Simulation summary

La₂Fe₂O₃S₂ (I4/mmm, tetragonal) / DFT-PBEsol (remark: other calculations of this phase find no net moment) / total magnetic moment per formula unit 6.68 μB
MnTiF₆ (P-1, triclinic) / HSE12s / total magnetic moment per formula unit 0.00 μB
Ta₄VN₅ (P6₃/mmc, hexagonal) / DFT-r2SCAN / total magnetic moment per formula unit 0.00 μB
Mg₂CdCo₄O₇ (R3m, rhombohedral) / DFT-PBEsol (remark: another spin order may be lower) / total magnetic moment per formula unit 11.28 μB
HfZrMoO₆ (P1, triclinic) / DFT-PBEsol (remark: another spin order may be lower) / total magnetic moment per formula unit 2.00 μB
KNaHgTe₂ (P3m1, trigonal) / DFT-r2SCAN / total magnetic moment per formula unit 0.00 μB
CaZnUO5 (Pmmn) / DFT-r2SCAN / total magnetic moment per formula unit 0.00 μB
CoNi (R-3m) / AM05 / total magnetic moment per formula unit 2.25 μB